Computed values

Q: What does r2SCAN+rVV10 give for Rb2UHfS6 (R-3m)?
A: The EFG V_zz (Hf) is -5.09 ×10²¹ V/m², the electric field gradient asymmetry η at the hafnium nucleus is 0.00, the unsigned quadrupole coupling constant (QCC) of Hf is 414 MHz and the highest NQR transition frequency for Hf is 88.8 MHz.